Task: estimate the r2SCAN result for Ti2VFe3 intermetallic (P4/mmm).
Answer: magnetic moment 0.30 μB/atom

Task: estimate the r2SCAN result for Ce2ONTe (I-4m2).
Answer: magnetic moment 0.00 μB/atom

Q: What does r²SCAN+rVV10 give for indium tin antimonide (In4SnSb4) (I4/m)?
A: The magnetic moment is 0.00 μB/atom.

Task: estimate the r²SCAN+rVV10 result for cesium silver chloride (CsAg2Cl3) (Immm).
Answer: magnetic moment 0.00 μB/atom

Task: estimate the r²SCAN+rVV10 result for ordered CdTe0.8S0.2 (R3m).
Answer: magnetic moment 0.00 μB/atom

Task: estimate the r²SCAN+U result for cesium cerium fluoride (Cs3CeF6) (Fm-3m).
Answer: magnetic moment 0.10 μB/atom

Q: What does r2SCAN give for potassium lithium protactinium sulfide (KLiPa2S5) (I4/mcm)?
A: The magnetic moment is 0.22 μB/atom.

Task: estimate the r2SCAN result for palladium platinum selenide (Pd2Pt3Se5) (P-43m).
Answer: magnetic moment 0.00 μB/atom

Q: What does rev-vdW-DF2 give for copper chromium selenide (Cu2CrSe4) (C2)?
A: The magnetic moment is 0.02 μB/atom.

Q: What does r2SCAN give for Al2SrSb2O7 (R32)?
A: The magnetic moment is 0.00 μB/atom.

Task: estimate the PBEsol result for UCs2I5Br (I4mm).
Answer: magnetic moment 0.22 μB/atom

Q: What does r2SCAN give for In3Hf2Sc7Sr2C2O2N (P4mm)?
A: The magnetic moment is 0.00 μB/atom.